Sr2Co(SeO3)2Cl2 (P21/c) / r2SCAN+U / hole effective mass at 24° from [101] 4.0 m_e / mh* (∥ b) 18 m_e
Sr2ZnBiP (P21/m) / r2SCAN+rVV10 / modulus of rigidity 21.0 GPa / tensile modulus 52.7 GPa / Poisson ratio 0.26 / theoretical density 5.22 g/cm3 / bulk modulus (K) 35.1 GPa / universal anisotropy index (5G_V/GR + KV/KR − 6) 0.80
CaLaPd2Zn2 (P-3m1) / r²SCAN / worst-axis ρ0λ 21.0 ×10⁻¹⁶ Ω m²
Nb2Ru3Pd3 (Pmmm) / r²SCAN / unscreened Drude plasma frequency ħω_p 4.96 eV / smallest principal Drude plasma energy ħω_p 4.00 eV / lowest-energy plasmon 9.43 eV / plasmonic FOM (−Re ε/Im ε) at 633 nm 0.01 / total solar absorptance of an opaque surface 34 % / luminous transmittance T_lum for a 10 nm thin film 9 %
Sr7Hf(BO3)6 (R-3), Si replacing B / r2SCAN with HSE06 band edges / ZPL energy for hole capture by the -1 charge state 4.15 eV / relaxation energy E_rel (hole capture, initial charge -1) 1.38 eV / average vibrational quantum for hole capture by a center of charge -1 78 meV / lower limit on the Huang–Rhys factor for hole capture by a center of charge -1 17.6 / classical activation barrier to radiationless hole capture at a centre of charge -1 1.39 eV / PL peak position for radiative hole capture by the -1 charge state 2.77 eV
Pb2Cd6Se7S (Cm) / r²SCAN (remark: doubtful: the gap is so narrow that the bands may be inverted) / orientationally averaged effective hole mass (harmonic average) 0.446 m_e
rocksalt vanadium monohydride (Fm-3m) / r²SCAN / largest local moment 0.10 μ_B / saturation magnetic polarisation Js 0.10 T / unsigned degree of spin polarisation at EF 8 %
Sn7As6Te (R-3) / r²SCAN (remark: with spin-orbit coupling) / E_compound − E_competing phases 53 meV atom⁻¹